[r2SCAN meta-GGA] CaFeCoSi₂ (calcium iron cobalt silicide) in I4̄m2: E above hull = 54 meV per atom, cohesive energy Ec = 4.58 eV per atom, Fermi-level density of states = 0.49 per eV per atom, band value of the electronic specific heat coefficient = 5.75 mJ/(mol K²), density ρ = 4.63 g cm⁻³
[r2SCAN meta-GGA] intermetallic La₅Ni₂Al₃ in Cmcm: E above hull = 3 meV per atom, cohesive energy Ec = 4.39 eV per atom, Fermi-level density of states = 0.84 per eV per atom, band value of the electronic specific heat coefficient = 19.9 mJ/(mol K²), density ρ = 5.78 g cm⁻³
[r2SCAN meta-GGA] intermetallic WMoMn₄ in F4̄3m: E above hull = 144 meV per atom, cohesive energy Ec = 4.28 eV per atom, Fermi-level density of states = 0.65 per eV per atom, band value of the electronic specific heat coefficient = 9.12 mJ/(mol K²), density ρ = 10.21 g cm⁻³, formation energy with SOC = 0.146 eV per atom
[r2SCAN meta-GGA] intermetallic Sc₁₁Ni₄Al₉ in Cmmm: E above hull = 0.0 meV per atom, cohesive energy Ec = 4.54 eV per atom, Fermi-level density of states = 0.47 per eV per atom, band value of the electronic specific heat coefficient = 26.9 mJ/(mol K²), density ρ = 3.75 g cm⁻³
[r2SCAN meta-GGA] LaZnIn4 in P21/m: E above hull = 52 meV per atom, cohesive energy Ec = 2.87 eV per atom, Fermi-level density of states = 0.41 per eV per atom, band value of the electronic specific heat coefficient = 5.82 mJ/(mol K²), density ρ = 7.37 g cm⁻³
[r2SCAN meta-GGA] Y₃ZnAl₃Si₂ (yttrium zinc aluminum silicide) in P6̄2m: E above hull = 18 meV per atom, cohesive energy Ec = 4.41 eV per atom, Fermi-level density of states = 0.38 per eV per atom, band value of the electronic specific heat coefficient = 8.01 mJ/(mol K²), density ρ = 4.43 g cm⁻³
[r2SCAN meta-GGA] intermetallic ScCu₈ in I4/mmm: E above hull = 90 meV per atom, cohesive energy Ec = 3.93 eV per atom, Fermi-level density of states = 0.36 per eV per atom, band value of the electronic specific heat coefficient = 7.65 mJ/(mol K²), density ρ = 8.14 g cm⁻³
[r2SCAN meta-GGA] intermetallic LaAgHg in P6̄m2: E above hull = 0.0 meV per atom, cohesive energy Ec = 2.89 eV per atom, Fermi-level density of states = 0.48 per eV per atom, band value of the electronic specific heat coefficient = 3.42 mJ/(mol K²), density ρ = 9.76 g cm⁻³, formation energy with SOC = -0.517 eV per atom
[r2SCAN meta-GGA] intermetallic RhPd₃Cu₂ in P4/mmm: E above hull = 44 meV per atom, cohesive energy Ec = 4.29 eV per atom, Fermi-level density of states = 0.57 per eV per atom, band value of the electronic specific heat coefficient = 8.10 mJ/(mol K²), density ρ = 11.12 g cm⁻³
[r2SCAN meta-GGA] BaCu₂P₂ (barium copper phosphide) in I4/mmm: E above hull = 23 meV per atom, cohesive energy Ec = 3.96 eV per atom, Fermi-level density of states = 0.50 per eV per atom, band value of the electronic specific heat coefficient = 5.90 mJ/(mol K²), density ρ = 5.63 g cm⁻³
[r2SCAN meta-GGA] Ca₂Ni₄GaAs₃ (calcium nickel gallium arsenide) in P4̄m2: E above hull = 26 meV per atom, cohesive energy Ec = 4.12 eV per atom, Fermi-level density of states = 0.60 per eV per atom, band value of the electronic specific heat coefficient = 14.1 mJ/(mol K²), density ρ = 6.34 g cm⁻³
[r2SCAN meta-GGA] Mn3Pd3Au2 in Cmmm: E above hull = 12 meV per atom, cohesive energy Ec = 4.04 eV per atom, Fermi-level density of states = 0.20 per eV per atom, band value of the electronic specific heat coefficient = 3.84 mJ/(mol K²), density ρ = 11.76 g cm⁻³, formation energy with SOC = -0.448 eV per atom
[r2SCAN meta-GGA] intermetallic MgZrZnIn in Pmmm: E above hull = 24 meV per atom, cohesive energy Ec = 3.14 eV per atom, Fermi-level density of states = 0.35 per eV per atom, band value of the electronic specific heat coefficient = 3.28 mJ/(mol K²), density ρ = 6.27 g cm⁻³
[r2SCAN meta-GGA] intermetallic FeRhIr₂ in I4̄m2: E above hull = 13 meV per atom, cohesive energy Ec = 6.20 eV per atom, Fermi-level density of states = 0.56 per eV per atom, band value of the electronic specific heat coefficient = 5.32 mJ/(mol K²), density ρ = 16.53 g cm⁻³, formation energy with SOC = -0.120 eV per atom
[r2SCAN meta-GGA] Pd2CuZn8 in P-1: E above hull = 39 meV per atom, cohesive energy Ec = 2.44 eV per atom, Fermi-level density of states = 0.26 per eV per atom, band value of the electronic specific heat coefficient = 6.7 mJ/(mol K²), density ρ = 8.84 g cm⁻³
[r2SCAN meta-GGA] ScRuH (scandium ruthenium hydride) in Pmma: E above hull = 0.0 meV per atom, cohesive energy Ec = 4.84 eV per atom, Fermi-level density of states = 0.16 per eV per atom, band value of the electronic specific heat coefficient = 1.14 mJ/(mol K²), density ρ = 6.84 g cm⁻³